DFT results

LiNiP (#129) was studied in GGA-PBE, where its conventional cell volume (6 atoms) equals 80.97 Å³.